Calculated properties

[PBE+D3(BJ)] hexagonal TaTiS2Te2 in P-6m2: unit-cell volume (6 atoms) = 128.5 Å³
[PET-OMat-S (machine-learned potential)] trigonal PbZnBiH in P3m1: unit-cell volume = 90.99 Å³, number of atoms in the cell = 4, volume per atom = 22.75 Å³
[PBEsol] rhombohedral Al2O3 in R-3: unit-cell volume (hexagonal axes) = 272.2 Å³, number of atoms in the cell = 30
[r2SCAN] BaRu6O12 in P4/n: unit-cell volume (76 atoms) = 923.4 Å³
[GFN1-xTB (tight binding)] 4H-Ge in P63/mmc: unit-cell volume (8 atoms) = 195.0 Å³
[r2SCAN] rhombohedral RbBe2(BO3)F2 in R32: unit-cell volume (hexagonal axes) = 337.5 Å³, number of formula units Z = 3, volume per atom = 12.50 Å³
[r2SCAN] trigonal Rb3Li2HgF8 in P-3m1: unit-cell volume (Z = 1) = 238.1 Å³
[PBE] rhombohedral LuBiSc2O6 in R32: unit-cell volume (hexagonal axes, Z = 3) = 390.8 Å³
[Stillinger-Weber (force field)] orthorhombic Cd3Hg2S2Te3 in Imm2: unit-cell volume = 599.3 Å³, number of formula units Z = 2
[HSE06] rhombohedral La4Zn2Mg in R-3m: unit-cell volume (hexagonal axes) = 635.1 Å³, number of formula units Z = 3, volume per atom = 30.24 Å³
[r2SCAN] monoclinic ZnMoO4 in C2/c: unit-cell volume = 274.0 Å³, number of formula units Z = 4
[r2SCAN] trigonal K3Br2Cl in P-3m1: unit-cell volume = 205.7 Å³, number of atoms in the cell = 6
[PET-OMAD-S+D3(BJ) (machine-learned potential)] tetragonal LuGa4N5 in I4/m: unit-cell volume (20 atoms) = 199.7 Å³, volume per atom = 9.984 Å³
[r2SCAN] CdSnAsSb in Cc: unit-cell volume (16 atoms) = 504.8 Å³
[r2SCAN+rVV10] cubic CsRbNaSb in F-43m: unit-cell volume = 596.8 Å³, number of atoms in the cell = 16, volume per atom = 37.30 Å³
[r2SCAN] Sc5Bi4S in I4/mmm: unit-cell volume (20 atoms) = 508.6 Å³
[PBEsol] InCu3O2 in Cmce: unit-cell volume (24 atoms) = 372.6 Å³
[SevenNet-l3i5 (machine-learned potential)] rhombohedral PtIrCu2 in R3m: unit-cell volume (hexagonal axes, Z = 3) = 166.2 Å³
[PBEsol] orthorhombic Si2N2O in Cmc21: unit-cell volume (Z = 4) = 240.0 Å³, volume per atom = 12.00 Å³
[PBEsol] triclinic SnSiS2Se2 in P1: unit-cell volume = 317.4 Å³, number of formula units Z = 2, volume per atom = 26.45 Å³
[r2SCAN] tetragonal YPt8 in I4/mmm: unit-cell volume = 290.5 Å³, number of formula units Z = 2, volume per atom = 16.14 Å³
[r2SCAN] orthorhombic GaAl2P3 in Immm: unit-cell volume (Z = 2) = 196.4 Å³, volume per atom = 16.37 Å³
[PET-OMat-S (machine-learned potential)] tetragonal CsZn4Bi3 in P4/mmm: unit-cell volume = 254.4 Å³, number of atoms in the cell = 8
[r2SCAN] monoclinic Au2SnSb2 in C2/m: unit-cell volume = 240.9 Å³, number of formula units Z = 2
[PET-OMAD-S (machine-learned potential)] Nb2O5 in C2/m (remark: doubtful: a label or description may not fit the structure that was computed): unit-cell volume (14 atoms) = 250.1 Å³
[r2SCAN] cubic TlTaF6 in Fm-3m: unit-cell volume = 838.7 Å³, number of atoms in the cell = 32, volume per atom = 26.21 Å³
[PBE] Li2PbHfSe4 in Pmm2: unit-cell volume (8 atoms) = 195.7 Å³
[LDA] AlInSb2 in P-4m2: unit-cell volume = 124.4 Å³, number of formula units Z = 1
[SevenNet-l3i5 (machine-learned potential)] tetragonal NaAgCdPbO4 in I-4: unit-cell volume (Z = 2) = 281.6 Å³, volume per atom = 17.60 Å³
[GFN1-xTB (tight binding)] cubic BAs in F-43m: unit-cell volume (8 atoms) = 104.5 Å³
[r2SCAN+rVV10] monoclinic Zn3NiTe5 in Cm: unit-cell volume (Z = 16) = 3751 Å³
[r2SCAN] rhombohedral FrNpF6 in R-3: unit-cell volume (hexagonal axes, Z = 3) = 481.7 Å³, volume per atom = 20.07 Å³